Task: estimate the r2SCAN+rVV10 result for KPrSiSe4 (P21, No. 4) (remark: 4f levels left out).
Answer: Psp 7.9 μC/cm2, upper limit of the energy barrier to polarisation reversal 4.1 meV per atom, upper bound on the polar well depth 4.1 meV per atom, upper limit of the intrinsic coercive field 4.6 MV/cm and E_nonpolar − E_polar 4.1 meV per atom

Task: estimate the DFT-r2SCAN result for Cd2Si2As3P (C2).
Answer: theoretical bandgap energy 1.4 eV

Q: What does DFT-r2SCAN give for Na2BeSe2 (Ibam, No. 72)?
A: The vibrational free energy at 50 K is 36 meV per atom, the vibrational free energy at 100 K is 32 meV per atom, the vibrational free energy at 200 K is 13 meV per atom, the vibrational free energy at 298 K is -16 meV per atom, the vibrational free energy at 600 K is -147 meV per atom and the vibrational free energy at 1000 K is -379 meV per atom.

Q: What does r2SCAN + spin-orbit coupling give for BaRhSbO6 (P312, No. 149)?
A: The Rh orbital moment for magnetization along [1 −1 0] is 0.061 μ_B and the O orbital moment for magnetization along [1 −1 0] is 0.005 μ_B.

Task: estimate the DFT-r2SCAN result for Co5Ni4 (I4/mmm, No. 139).
Answer: Ni-site Vzz -0.35 ×10²¹ V/m², (Vxx − Vyy)/Vzz at the Ni site 0.98, magnitude of CQ(Ni) 1.36 MHz and highest NQR transition frequency for Ni 0.781 MHz

Task: estimate the DFT-HSE06 result for Au2Cl13 (P-1, No. 2).
Answer: theoretical smallest direct gap 0.21 eV

Q: What does r2SCAN+rVV10 give for amorphous Y65Zr19Hf10Ta6 oxide (remark: a learned potential made the glass; this method failed its lab check; its conductivities tend to be low)?
A: The kAF (T = 100 K) is 0.478 W/(m·K), the kAF (T = 150 K) is 0.656 W/(m·K), the kAF (T = 200 K) is 0.777 W/(m·K), the kAF (T = 250 K) is 0.859 W/(m·K), the kAF (T = 400 K) is 0.982 W/(m·K) and the kAF (T = 500 K) is 1.02 W/(m·K).

Task: estimate the SevenNet-l3i5 (machine-learned potential) result for CuPdSn8 (C222, No. 21).
Answer: softest optical mode frequency at q = 0 (negative if unstable) 30.15 cm-1

Q: What does DFT-r2SCAN give for ZrRuRhAl (F-43m, No. 216)?
A: The free-carrier plasma frequency is 0.89 eV, the RMS Fermi velocity is 3.32 ×10⁵ m/s and the ρλ is 225 ×10⁻¹⁶ Ω m².

Q: What does WC give for SrCaNI (R-3m, No. 166) (remark: doubtful)?
A: The me* is 0.25 mₑ.

Task: estimate the r2SCAN+U result for AgCrVO4 (Pma2, No. 28) (remark: the magnetic order is undecided).
Answer: net magnetization 0.1 μB/atom

Q: What does DFT-r2SCAN give for TiSbS2 (R-3m, No. 166)?
A: The elastic stiffness C11 is 131 GPa, the elastic stiffness C12 is 41.9 GPa, the elastic stiffness C13 is 33.2 GPa, the elastic stiffness C33 is 192 GPa, the elastic stiffness C44 is 8.9 GPa and the elastic stiffness C14 is -0.2 GPa.

Q: What does DFT-r2SCAN give for sodium tetrafluoroberyllate (P21/c, No. 14)?
A: The Na-projected mean phonon frequency is 195 cm-1, the Be-projected mean phonon frequency is 736 cm-1 and the F-projected mean phonon frequency is 292 cm-1.

Task: estimate the r2SCAN+U shifted to the HSE06 gap result for Na2InMoF8 (Cmmm, No. 65).
Answer: static refractive index n(0) 1.49, ε∞ 2.21, refractive index n (λ = 589 nm) 1.50, optical anisotropy Δn in the long-wavelength limit 0.048, Δn at 589 nm 0.051 and Abbe value 56

Task: estimate the DFT-r2SCAN result for Hf2NiAs (P21/m, No. 11).
Answer: volume-specific absorption cross-section σ_abs/V of a small sphere in H₂O (400–700 nm) 14 μm²/μm³ and volume-specific absorption cross-section σ_abs/V of a small sphere in H₂O (700–1350 nm) 7.1 μm²/μm³

Q: What does r2SCAN+rVV10 give for C6H4Ag2N2O5 (P21/c, No. 14)?
A: The me* is 15.00 mₑ.

Task: estimate the r2SCAN+rVV10 result for magnesium orthotellurate (R-3, No. 148).
Answer: G 78 GPa and elastic modulus (E) 198 GPa

Q: What does DFT-r2SCAN give for the 121Sb Mössbauer spectrum of Zr5Ni2Sb (I4/mcm, No. 140)?
A: The isomeric shift of Sb referred to InSb is 2.27 mm/s, the nuclear quadrupole coupling constant of antimony is -1.28 mm/s, the Sb-site Vzz is 2.91 ×10²¹ V/m² and the (Vxx − Vyy)/Vzz at the Sb site is 0.00.

Q: What does DFT-r2SCAN give for Fe2NiRhSbAs7 (P1)?
A: The heat of formation is -0.2 eV per atom.

Task: estimate the r2SCAN + spin-orbit coupling result for AgCd2GaO4 (I-42m, No. 121) (remark: The undoped crystal's own electrons and holes change the coefficient by 10 μV/K or more up to 10²⁰ per cm³ at 300 K, up to 10²¹ at 600 K and up to 10²¹ at 900 K, and the second set's often at heavier doping and lower temperature too. Those values, of which some even have their sign reversed, hang on the overlap, and on giving electrons and holes the same relaxation time. r2SCAN can close a real gap. HSE06 gives these bands a gap of 1.07 eV).
Answer: undoped electrical conductivity over relaxation time at 300 K 1.9 ×10¹⁸ per Ω m s, undoped electrical conductivity over relaxation time at 600 K 4.6 ×10¹⁸ per Ω m s and undoped electrical conductivity over relaxation time at 900 K 7.9 ×10¹⁸ per Ω m s

Task: estimate the WC result for ordered GaTe0.5S0.5 (P4/mmm, No. 123) (lattice parameters set to Al2TeS values).
Answer: electronic density of states near the Fermi level (within about 0.2 eV) 0.342 states/eV per atom and average electron speed at the Fermi level 8.780 10⁵ m/s

Q: What does r2SCAN+rVV10 give for tin monosulfide (P-1, No. 2)?
A: The me* is 0.22 mₑ.
Experiment gives SnS (orthorhombic, Pnma) an electron mass of 0.45 m_e (density-of-states).

Task: estimate the r2SCAN+rVV10 with HSE06 band edges result for F on Se's site in KAgHfTe2Se (P21/m) (in the growth that favours it most).
Answer: defect formation energy at the valence band maximum (q = +1) 1.16 eV and defect formation energy at the valence band maximum (q = 0) 1.74 eV

Task: estimate the r2SCAN with HSE06 band edges result for F substituting for S in ordered AgSn0.5Ge0.5S2 (Pmn21, No. 31) (Wyckoff 4b, (x, y, z) = (0.2, 0.19, 0.59)) (remark: further charges may be stable).
Answer: E(+/-) - E_VBM 1.27 eV and E_CBM - E(+/-) 0.92 eV

Task: estimate the DFT-r2SCAN result for ordered BaAu2In0.5Ga1.5 (P-4m2, No. 115).
Answer: color coordinate L* 86, CIE 1976 a* coordinate 1, CIELAB b* 3 and chroma C* 3

Task: estimate the r2SCAN+rVV10 result for Rb3CeU2S6 (C2/m, No. 12).
Answer: VB effective density of states at 300 K 3.3e+20 per cm³, VB1–VB2 splitting in the spin channel of the VBM 0.00 eV and energy offset to the valence-band maximum of the other spin channel 2.71 eV

Q: What does PET-OMat-S (machine-learned potential) give for ordered Sn0.2Ge0.8 (Imma, No. 74) ((100) plane strained biaxially by +2.4%) (remark: without LO-TO splitting)?
A: The highest optical phonon frequency at Γ is 252 cm-1.

Q: What does r2SCAN with HSE06 band edges give for As substituting for Ge in Sr3Al3Ge2SbO14 (P321, No. 150)?
A: The E(+/-) - E_VBM is 4.08 eV and the E_CBM - E(+/-) is 1.38 eV.

Q: What does r2SCAN+U give for MnFeTi2O6 (P1, No. 1)?
A: The average net Bader charge per Mn atom is 1.57 e, the average net Bader charge per Fe atom is 1.50 e, the average net Bader charge per Ti atom is 2.35 e and the average net Bader charge per O atom is -1.30 e.

Task: estimate the r2SCAN+rVV10 result for Ca3BiN (P63/mmc, No. 194) (temp. 600 K).
Answer: lattice thermal conductivity 2.8 W/(m·K), monoisotopic lattice thermal conductivity 2.8 W/(m·K), phonon thermal conductivity κph in grains of size 100 nm 2.4 W/(m·K), lattice contribution to the thermal diffusivity 1.7 mm²/s, ρc_v 1.64 MJ/(m³ K) and heat-capacity-weighted anharmonic linewidth (% of frequency) 4.0

Q: What does r2SCAN+rVV10 give for the (101) surface plane of strontium iodide (Pbca, No. 61) (remark: perhaps lowered by a distortion)?
A: The surface formation energy is 0.3 J m-2.

Task: estimate the DFT-r2SCAN result for Ba3Pd2Ge4 (C2/m).
Answer: 4p-projected electron count per Ge site in the occupied bands 3.2 and centroid of the occupied Ge 4p PDOS (EF = 0) -2.30 eV